Crystal & Symmetry & Theory & Result \\
\hline
SrAu4ZnIn & I-4m2 & r2SCAN & reflectance (λ = 450 nm) 64 %; reflectance (λ = 550 nm) 69 %; reflectance (λ = 633 nm) 68 %; reflectance (λ = 650 nm) 68 % \\
rhombohedral Ba₄PtO₆ & #167 & r2SCAN & band-gap shift per unit pressure 10.1 meV/GPa; computed band gap volume deformation potential -0.87 eV; computed rate of change of the minimum vertical gap with the natural logarithm of volume -0.72 eV; bulk modulus B 85.6 GPa \\
orthorhombic Y₅HfIr₆ & #65 & r2SCAN & small-sphere absorption in water over the 400–700 nm range 22 μm²/μm³; small-sphere absorption in water over the 700–1350 nm range 4.8 μm²/μm³ \\
tetragonal Ti₄VFe₅ & #123 & r2SCAN & m(V) -1.53 μB \\